AlSrSiN3 (space group P2_1, monoclinic) was studied in DD-RSH-CAM, where its calculated fundamental gap at the DD-RSH-CAM level equals 5.47 eV.
Within DD-RSH-CAM, AlInSb2 (space group P-4m2, tetragonal) is found to have a calculated fundamental gap at the DD-RSH-CAM level of 1.28 eV.